Calculations on CaF$_{6}$Rh [R$\bar{3}$] with r2SCAN yield a hull distance of 0.0 meV atom⁻¹, an E$_{coh}$ per atom of 4.27 eV per atom and a ρ of 3.67 g cm⁻³.
Calculations on a substitutional La impurity at the Hg site in aktashite (As$_{4}$Cu$_{6}$Hg$_{3}$S$_{12}$) with DD-RSH-CAM yield a (+/-) transition level above the valence band of 1.36 eV and a (+/-) transition level below the conduction band of 0.15 eV.
With r2SCAN, we obtain for CInScZr$_{2}$ [P4/mmm] a maximum ρλ over the transport axes of 18.5 ×10⁻¹⁶ Ω m².
With r2SCAN, we obtain for Ca3(BO3)2 [R-3c] an electronic contribution to the dielectric constant of 3.01, a lowest zone-center optical phonon frequency of 78 1/cm and a frequency of the highest optical mode at the Γ point (LO–TO splitting included) of 1370 1/cm.
With r2SCAN, we obtain for Si$_{2}$Sn [Imma] (-2.25% biaxial (001) strain at constant perpendicular cell length) an average DOS within approximately ±0.2 eV of the Fermi level of 0.111 states/eV per atom, an energy difference ΔE with respect to the unstrained lattice of 13.47 meV atom⁻¹ and an average of the two in-plane principal stresses (tension taken as positive) of -4.078 GPa.
Calculations on A15 V3Ge [Pm-3n] (-1.5% uniaxial strain along [001], other dimensions held) with rVV10 yield an average DOS within approximately ±0.2 eV of the Fermi level of 1.542 states/eV per atom, an energy difference ΔE with respect to the unstrained lattice of 2.755 meV atom⁻¹ and a uniaxial stress (tension positive) of -4.097 GPa.
With HSE06, we obtain for F$_{8}$Hg$_{2}$Ra [I422] a theoretical bandgap energy of 2.34 eV.
With r2SCAN, we obtain for MnP-type PdSn an unscreened plasma frequency of 5.15 eV, an rms Fermi velocity ⟨v_F²⟩^(1/2) of 9.02 ×10⁵ m/s, a bulk resistivity × electron mean free path of 17.4 ×10⁻¹⁶ Ω m², a plasma frequency along the direction where it is lowest of 4.64 eV, a Drude plasma energy (maximum over directions) of 5.54 eV and a resistivity scaling figure of merit ρλ for the best axis of 15.6 ×10⁻¹⁶ Ω m².